Simulation summary

Q: What does DFT-r2SCAN give for Ti2MnRh9 [P4/mmm]?
A: The magnetization M is 0.0 μB/atom.

Task: estimate the MACE-MPA-0 (machine-learned potential) result for LaPdZn2Si [No. 107].
Answer: lowest Γ-point phonon frequency excluding acoustic modes (imaginary reported as negative) 81.28 cm⁻¹